DFT results

With r2SCAN+rVV10, we obtain for C₈H₈CuN₁₄O₄ in P2₁/c a field gradient Vzz (Cu) of -10.4 ×10²¹ V/m², a field gradient's asymmetry (Cu) of 0.07, a quadrupole coupling size (Cu) of 55.6 MHz and a highest NQR line (Cu) of 27.8 MHz.
Calculations on InRh₄Te₈ in F4̄3m with r2SCAN+rVV10 yield an electrons per atom (filled shells, In 5s) of 1.2, a band centre from the Fermi level (filled shells, In 5s) of -6.33 eV, an electrons per atom (filled shells, In 5p) of 1.8, an electrons per atom (filled shells, Rh 4d) of 8.3, a band centre from the Fermi level (filled shells, Rh 4d) of -2.57 eV and an electrons per atom (filled shells, Te 5s) of 1.8.
Calculations on NbRh2Al3 in P4/mmm with r²SCAN yield an electrons per atom (filled shells, Nb 4d) of 4.4, a band centre from the Fermi level (filled shells, Nb 4d) of -2.31 eV, an electrons per atom (filled shells, Rh 4d) of 8.5, a band centre from the Fermi level (filled shells, Rh 4d) of -3.51 eV, an electrons per atom (filled shells, Al 3p) of 2.1 and a band centre from the Fermi level (filled shells, Al 3p) of -4.29 eV.
With r²SCAN, we obtain for Sc₅Zn₂Sn in I4/mcm a plasma frequency of 1.76 eV, a rms Fermi velocity of 2.31 ×10⁵ m/s, a resistivity times mean free path of 39.8 ×10⁻¹⁶ Ω m², a lowest plasma frequency of 1.46 eV, a highest plasma frequency of 2.24 eV and a resistivity times mean free path along best axis of 24.6 ×10⁻¹⁶ Ω m².
With r2SCAN+rVV10 with HSE06 band edges, we obtain for an As-on-S substitution in Nb₂PS₁₀ in P2₁2₁2 (site 4c at 0.17 0.11 0.6) an emission width at 300 K (hole capture at charge -1) of 0.28 eV.
With HSE06, we obtain for Sc₄GeTe₄ in Ibam a calculated band gap of 0.00 eV.
With r2SCAN+rVV10, we obtain for Cu2ScSb2O4Se2 in I4/mmm a plasma frequency of 2.06 eV, a rms Fermi velocity of 3.82 ×10⁵ m/s, a resistivity times mean free path of 45.8 ×10⁻¹⁶ Ω m², a lowest plasma frequency of 0.60 eV, a highest plasma frequency of 2.48 eV and a resistivity times mean free path along best axis of 31.6 ×10⁻¹⁶ Ω m².
With r2SCAN+U+rVV10, we obtain for RbTl₂CrBr₆ in R3̄ a site moments (Cr) of 2.90 μB.
With r2SCAN+rVV10, we obtain for CaCd₂P₂ in P3̄m1 a density of 4.91 g/cm³, an energy above competing phases of -111 meV/atom and a cohesive energy of 3.11 eV/atom. Experiment gives it a density of 4.87 g/cm³ (CaAl2Si2 type, X-ray density, X-ray diffraction).
Calculations on Ag₂Au₅Al₃ in C2/c with r²SCAN yield an electrons per atom (filled shells, Ag 4d) of 9.8, a band centre from the Fermi level (filled shells, Ag 4d) of -5.01 eV, an electrons per atom (filled shells, Au 5d) of 9.7, a band centre from the Fermi level (filled shells, Au 5d) of -5.42 eV, an electrons per atom (filled shells, Al 3p) of 2.5 and a band centre from the Fermi level (filled shells, Al 3p) of -4.41 eV.
Calculations on TiNb₂In in P4₂/mmc with PET-OMat-S (machine-learned potential) yield an energy of formation of -0.03 eV per atom.
Calculations on CaLaTi₂O₆ in Pc with HSE06 yield a calculated least direct gap of 1.30 eV.